DFT (PBEsol) gives sodium calcium tantalum oxide (NaCa$_{3}$Ta$_{2}$O$_{9}$) [P$\bar{3}$m1] (in the unit cell of NaBa$_{3}$Ta$_{2}$O$_{9}$) a density of electronic states g(E) within roughly 0.4 eV on either side of the Fermi level of 0.551 states/eV per atom. DFT (r2SCAN) predicts that silver manganese aluminum sulfide (Ag$_{2}$Mn$_{2}$AlS$_{6}$) [C2/m] (temp. 300 K) has a median mean free path of heat-carrying phonons of 1.6 nm, a median group velocity of heat-carrying phonons of 2.1 km/s and a median relaxation time of heat-carrying phonons of 0.78 ps. DFT (r2SCAN) predicts that YPdAgAu [F-43m] has an occupation n_5d per Au atom of 9.6 and an occupied Au 5d band center relative to the Fermi level of -4.91 eV. PBEsol+U gives titanium niobium oxide (TiNbO$_{4}$) [I4$_{1}$md] a maximum longitudinal piezoelectric coefficient e$_{33}$* of 1.12 C m⁻², a highest longitudinal piezoelectric charge constant d of 6.2 pC/N, a largest piezoelectric shear constant d of 15.8 pC/N, an absolute value of the hydrostatic piezoelectric modulus d$_{h}$ of 0.5 pC/N, a max. longitudinal piezo voltage constant g of 8.1 mV m/N and a (k_t²)_max of 0.5 %. hybrid DFT (HSE06) gives CsSbS2 [P21/c] (on the r2SCAN+rVV10 structure) a theoretical energy band gap of 2.63 eV. r²SCAN+rVV10 predicts that C$_{7}$H$_{3}$Cl$_{2}$NO [P$\bar{1}$] has an energy separation between the two highest valence bands of 0.13 eV. r²SCAN+rVV10 predicts that SrHf4Te8 [C2/m] has an occupation n_5d per Hf atom of 2.9, an occupation n_5s per Te atom of 1.8, an occupied Te 5s band center relative to the Fermi level of -11.80 eV, an occupation n_5p per Te atom of 4.5 and an occupied Te 5p band center relative to the Fermi level of -3.40 eV. hybrid DFT (HSE06) gives sodium osmium niobium oxide (Na$_{2}$OsNbO$_{6}$) [P2$_{1}$/c] an E$_{f}$ of -1.93 eV/atom. DFT (r2SCAN) predicts that AgCuHgSiSe4 [I-4] (at 300 K) has a median mean free path of heat-carrying phonons of 20 nm, a median group velocity of heat-carrying phonons of 1.4 km/s and a median relaxation time of heat-carrying phonons of 12 ps. DFT (r2SCAN) gives Zr2GeTe [R3m] an average Bader volume per Zr atom of 16.0 Å3, an average Bader volume per Ge atom of 26.0 Å3 and an average Bader volume per Te atom of 32.7 Å3. DFT (r2SCAN) predicts that strontium palladium germanide (SrPdGe$_{2}$) [R$\bar{3}$m] has a Sr 4d PDOS at E$_{F}$ (states/eV/Sr atom) of 0.33, a Pd 4d PDOS at E$_{F}$ (states/eV/Pd atom) of 0.11, a Ge 4s PDOS at E$_{F}$ (states/eV/Ge atom) of 0.020 and a Ge 4p PDOS at E$_{F}$ (states/eV/Ge atom) of 0.27. DFT (r2SCAN) gives Si3Ge5O16 [P1] an avg. distance from Ge to its 4 NNs of 1.737 Å. hybrid DFT (HSE06) predicts that a vacancy on the S sublattice in gold indium sulfide (AuInS) [P2$_{1}$/c] (remark: further charges may be stable) has a (0/2+) level relative to the valence band maximum of 0.73 eV and a (0/2+) level's depth below the conduction band minimum of 0.66 eV. DFT (r2SCAN) predicts that sodium lead sulfide (Na$_{2}$Pb$_{2}$S$_{3}$) [C2/m] ([001] axis strained by +1.5%, remaining dimensions unchanged) has a lowest ω$_{opt}$(Γ) (< 0 if imaginary) of 30.50 1/cm, a one-third of the trace of the high-frequency dielectric tensor of 5.819 and a polarization-averaged long-wavelength refractive index of 2.412. PET-OMAD-S (machine-learned potential) predicts that La$_{2}$VAsO$_{8}$ [I$\bar{4}$m2] has a mean phonon thermal conductivity κ$_{ph}$ at a temperature of 300 K of 2.928 W m⁻¹ K⁻¹, a phonon thermal conductivity κ$_{ph}$ in the plane normal to c at 300 K of 2.122 W m⁻¹ K⁻¹, a c-axis lattice thermal conductivity at 300 K of 4.538 W m⁻¹ K⁻¹ and an orientation-averaged phonon thermal conductivity at 300 K for isotopically pure material of 2.931 W m⁻¹ K⁻¹. AMSET (on r²SCAN's bands) predicts that Ag2Se [I4/m] (light: 450, lifetime: 1, gap: own, bands: semilocal, shift: 0.9) (remark: with an input set by hand) has a μ$_{e}$ in the photovoltaic cell of 53.5 cm2/V·s and a hole mobility in the cell of 21.3 cm2/V·s. r²SCAN + spin-orbit coupling predicts that potassium lithium protactinium bromide (KLi$_{2}$PaBr$_{8}$) [C2/m] has an energy separation of the spin-split valence bands of 0.00 meV, a valence-band spin-splitting strength α$_{v}$ of 0.00 eV Å, a spin splitting of the conduction band of 0.00 meV and a spin-splitting parameter α of the conduction band of 0.00 eV Å. r²SCAN+U predicts that rubidium iron chromium oxide (RbFeCr$_{2}$O$_{8}$) [Pnma] has an E(VB) − E(VB−1) in the spin channel of the valence-band maximum of 0.00 eV. DFT (r2SCAN) predicts that AgAu$_{2}$ intermetallic [C2/m] (remark: without LO-TO splitting) has a highest Γ-point phonon frequency of 149 1/cm. DFT (r2SCAN) predicts that MgZn$_{5}$S$_{5}$Te [P3m1] has a lattice parameter a of 3.928 Å and a lattice constant c of 19.34 Å. DFT (r2SCAN) gives MgAg$_{9}$Zn$_{2}$ intermetallic [P4/mmm] a V$_{zz}$ at the Mg nucleus of 0.14 ×10²¹ V/m², a η of the EFG at Mg of 0.00, a magnitude of C$_{Q}$(Mg) of 0.662 MHz, a position of the highest-frequency peak in the magnesium NQR spectrum of 0.198 MHz, a V$_{zz}$ at the Zn nucleus of -0.14 ×10²¹ V/m² and a η of the EFG at Zn of 0.00. HSE06 + spin-orbit coupling predicts that Al0.25Ga0.75N/In0.125Al0.875N on GaN(0001) has a ΔE$_{c}$ (second layer relative to the first layer) of 0.358 eV, a theoretical band gap of the first layer of 3.683 eV and a theoretical band gap of the second layer of 4.338 eV. DFT (r2SCAN) gives barium technetium fluoride (BaTc$_{2}$F$_{11}$) [I4/mcm] a cell volume per atom of 17.0 A^3/atom. r²SCAN+rVV10 gives SrAl2Te2Se2 [Cccm] an average self-force constant of Sr of 47 N/m, an average self-force constant of Al of 157 N/m, an average self-force constant of Te of 111 N/m and an average self-force constant of Se of 112 N/m.